Within r2SCAN, TiMnCo2Pt2Al2 (P-4m2) is found to have an abs(CQ) for Mn of 2.56 MHz, a Mn NQR frequency ν_NQR (highest line) of 0.768 MHz, an EFG tensor eigenvalue Vzz for Co of 0.92 ×10²¹ V/m², a Co quadrupolar asymmetry parameter ηQ of 0.08, an abs(CQ) for Co of 9.31 MHz and a Co NQR frequency ν_NQR (highest line) of 1.99 MHz.

Mg2Pd3Sn (R-3m) was studied in r2SCAN, where its abs(CQ) for Pd equals 157 MHz, its Pd NQR frequency ν_NQR (highest line) equals 44.2 MHz, its EFG tensor eigenvalue Vzz for Sn equals -19.1 ×10²¹ V/m² and its Sn quadrupolar asymmetry parameter ηQ equals 0.00.

intermetallic LaGaAl (Pnma) was studied in r2SCAN, where its abs(CQ) for Ga equals 23.2 MHz, its Ga NQR frequency ν_NQR (highest line) equals 11.7 MHz, its EFG tensor eigenvalue Vzz for Al equals 1.51 ×10²¹ V/m², its Al quadrupolar asymmetry parameter ηQ equals 0.50, its abs(CQ) for Al equals 5.36 MHz and its Al NQR frequency ν_NQR (highest line) equals 1.54 MHz.

the calcium manganese zirconium nitride CaMnZr2N4 (Cmcm) was studied in r2SCAN, where its abs(CQ) for Mn equals 9.97 MHz, its Mn NQR frequency ν_NQR (highest line) equals 2.81 MHz, its EFG tensor eigenvalue Vzz for Zr equals 3.03 ×10²¹ V/m², its Zr quadrupolar asymmetry parameter ηQ equals 0.17, its abs(CQ) for Zr equals 12.9 MHz and its Zr NQR frequency ν_NQR (highest line) equals 3.85 MHz.

Within r2SCAN, the calcium hafnium tungsten oxide CaHfWO6 (P-31c) is found to have an abs(CQ) for O of 0.781 MHz and an O NQR frequency ν_NQR (highest line) of 0.232 MHz.

the cesium rubidium strontium iodide Cs3Rb3SrI8 (R-3m) was studied in r2SCAN+rVV10, where its abs(CQ) for Rb equals 4.50 MHz, its Rb NQR frequency ν_NQR (highest line) equals 2.35 MHz, its EFG tensor eigenvalue Vzz for Sr equals 0.29 ×10²¹ V/m², its Sr quadrupolar asymmetry parameter ηQ equals 0.00, its abs(CQ) for Sr equals 2.17 MHz and its Sr NQR frequency ν_NQR (highest line) equals 0.361 MHz.

Within r2SCAN+rVV10, Sr2IBrF2 (P4mm) is found to have an abs(CQ) for Br of 54.2 MHz, a Br NQR frequency ν_NQR (highest line) of 27.1 MHz, an EFG tensor eigenvalue Vzz for F of 0.55 ×10²¹ V/m² and a F quadrupolar asymmetry parameter ηQ of 0.17.

the strontium lanthanum bismuth sulfide SrLaBi2S6 (P2_1/c) was studied in r2SCAN+rVV10, where its abs(CQ) for La equals 30.9 MHz and its La NQR frequency ν_NQR (highest line) equals 6.60 MHz.

Within r2SCAN+U, SrEuVO2Br2 (I4mm) is found to have an abs(CQ) for Eu of 198 MHz, a Eu NQR frequency ν_NQR (highest line) of 59.3 MHz, an EFG tensor eigenvalue Vzz for V of 11.7 ×10²¹ V/m², a V quadrupolar asymmetry parameter ηQ of 0.00, an abs(CQ) for V of 14.7 MHz and a V NQR frequency ν_NQR (highest line) of 3.15 MHz.

Within r2SCAN, ZrTaMo2 (Imm2) is found to have an abs(CQ) for Ta of 578 MHz and a Ta NQR frequency ν_NQR (highest line) of 120 MHz.

Within r2SCAN, the niobium nickel germanide NbNi9Ge2 (P4/mmm) is found to have an abs(CQ) for Ge of 3.30 MHz and a Ge NQR frequency ν_NQR (highest line) of 0.551 MHz.

the scandium indium telluride ScInTe3 (Cmc2_1) was studied in r2SCAN+rVV10, where its abs(CQ) for In equals 81.6 MHz and its In NQR frequency ν_NQR (highest line) equals 13.1 MHz.

Zr6CoCu (I4/mmm) was studied in r2SCAN, where its abs(CQ) for Cu equals 9.40 MHz and its Cu NQR frequency ν_NQR (highest line) equals 4.70 MHz.

Within r2SCAN, intermetallic ScHfPt (Pnma) is found to have an abs(CQ) for Hf of 1089 MHz and a Hf NQR frequency ν_NQR (highest line) of 232 MHz.

intermetallic ScMg2Ag6 (C2/c) was studied in r2SCAN, where its abs(CQ) for Mg equals 1.32 MHz and its Mg NQR frequency ν_NQR (highest line) equals 0.370 MHz.

Within r2SCAN, SrNiZn3 (Cmcm) is found to have an abs(CQ) for Ni of 17.2 MHz and a Ni NQR frequency ν_NQR (highest line) of 8.66 MHz.

Pr5As2O10Cl (C2/m) was studied in r2SCAN, where its abs(CQ) for Cl equals 7.42 MHz and its Cl NQR frequency ν_NQR (highest line) equals 4.21 MHz.

the potassium dysprosium vanadium chloride KDyVCl6 (P-31c) was studied in r2SCAN+U+rVV10, where its abs(CQ) for V equals 0.200 MHz, its V NQR frequency ν_NQR (highest line) equals 0.043 MHz, its EFG tensor eigenvalue Vzz for Cl equals -5.07 ×10²¹ V/m², its Cl quadrupolar asymmetry parameter ηQ equals 0.67, its abs(CQ) for Cl equals 10.0 MHz and its Cl NQR frequency ν_NQR (highest line) equals 5.37 MHz.

CsRb2CdCl5 (I4/mcm) was studied in r2SCAN+rVV10, where its abs(CQ) for Rb equals 13.3 MHz, its Rb NQR frequency ν_NQR (highest line) equals 6.66 MHz, its EFG tensor eigenvalue Vzz for Cd equals -4.00 ×10²¹ V/m² and its Cd quadrupolar asymmetry parameter ηQ equals 0.00.

Within r2SCAN, intermetallic Ca2Ni2Al3 (C2/m) is found to have an abs(CQ) for Ni of 12.8 MHz and a Ni NQR frequency ν_NQR (highest line) of 7.34 MHz.

RbKSnSeS2 (P-1) was studied in r2SCAN+rVV10, where its abs(CQ) for K equals 1.05 MHz, its K NQR frequency ν_NQR (highest line) equals 0.524 MHz, its EFG tensor eigenvalue Vzz for Sn equals -13.0 ×10²¹ V/m², its Sn quadrupolar asymmetry parameter ηQ equals 1, its EFG tensor eigenvalue Vzz for Se equals 38.6 ×10²¹ V/m² and its Se quadrupolar asymmetry parameter ηQ equals 0.06.

intermetallic Mg3MnRh3 (R-3m) was studied in r2SCAN, where its abs(CQ) for Mn equals 50.3 MHz, its Mn NQR frequency ν_NQR (highest line) equals 15.1 MHz, its EFG tensor eigenvalue Vzz for Rh equals 6.93 ×10²¹ V/m² and its Rh quadrupolar asymmetry parameter ηQ equals 0.04.

Within r2SCAN+rVV10, C10H10N2S6Zn (C2/c) is found to have an abs(CQ) for Zn of 6.79 MHz and a Zn NQR frequency ν_NQR (highest line) of 2.03 MHz.

intermetallic Sc12Pd6Bi (Im-3) was studied in r2SCAN, where its abs(CQ) for Pd equals 302 MHz, its Pd NQR frequency ν_NQR (highest line) equals 82.1 MHz and its EFG tensor eigenvalue Vzz for Bi equals 0.00 ×10²¹ V/m².

intermetallic Pd2MnAl (P4/mmm) was studied in r2SCAN, where its abs(CQ) for Mn equals 18.3 MHz, its Mn NQR frequency ν_NQR (highest line) equals 5.49 MHz, its EFG tensor eigenvalue Vzz for Al equals -0.39 ×10²¹ V/m², its Al quadrupolar asymmetry parameter ηQ equals 0.00, its abs(CQ) for Al equals 1.39 MHz and its Al NQR frequency ν_NQR (highest line) equals 0.417 MHz.

Within r2SCAN, intermetallic Hf3RuCu2 (P4/mmm) is found to have an abs(CQ) for Cu of 6.39 MHz and a Cu NQR frequency ν_NQR (highest line) of 3.19 MHz.

Within r2SCAN, intermetallic CaZnGa4 (Cmcm) is found to have an abs(CQ) for Zn of 1.71 MHz and a Zn NQR frequency ν_NQR (highest line) of 0.488 MHz.

RbBe2(BO3)F2 (R-3c) was studied in r2SCAN, where its abs(CQ) for Be equals 0.210 MHz, its Be NQR frequency ν_NQR (highest line) equals 0.105 MHz, its EFG tensor eigenvalue Vzz for B equals 2.62 ×10²¹ V/m², its B quadrupolar asymmetry parameter ηQ equals 0.00, its abs(CQ) for B equals 2.57 MHz and its B NQR frequency ν_NQR (highest line) equals 1.29 MHz.

Within r2SCAN, intermetallic BaMg2NiIn (P4/mmm) is found to have an abs(CQ) for In of 430 MHz and an In NQR frequency ν_NQR (highest line) of 71.7 MHz.

the potassium sodium cerium fluoride KNaCeF6 (P-3) was studied in r2SCAN, where its abs(CQ) for Na equals 4.16 MHz, its Na NQR frequency ν_NQR (highest line) equals 2.08 MHz, its EFG tensor eigenvalue Vzz for Ce equals -10.0 ×10²¹ V/m² and its Ce quadrupolar asymmetry parameter ηQ equals 0.00.

Within r2SCAN, CaNi3Al2 (P6/mmm) is found to have an abs(CQ) for Ni of 7.55 MHz, a Ni NQR frequency ν_NQR (highest line) of 3.79 MHz, an EFG tensor eigenvalue Vzz for Al of -2.40 ×10²¹ V/m², an Al quadrupolar asymmetry parameter ηQ of 0.00, an abs(CQ) for Al of 8.51 MHz and an Al NQR frequency ν_NQR (highest line) of 2.55 MHz.

Within r2SCAN+rVV10, intermetallic Rb3AlBi2 (Ibam) is found to have an abs(CQ) for Bi of 435 MHz and a Bi NQR frequency ν_NQR (highest line) of 72.2 MHz.